Computed values

crystal  symmetry  theory  result
γ-calcium orthosilicate  Pnma  PET-MAD-S 1.6 (machine-learned potential)  unit cell volume 384.1 Å³; number of atoms in the cell 28
Pt$_6$SnPb$_5$  R32  DFT (r2SCAN)  unit cell volume (hexagonal axes) 790.9 Å³; number of atoms in the cell 36
half-Heusler LiZnAs  F-43m  r2SCAN+rVV10  unit cell volume 203.5 Å³; number of atoms in the cell 12
FeRhPtCu  P4mm  DFT (r2SCAN)  unit cell volume (4 atoms) 53.48 Å³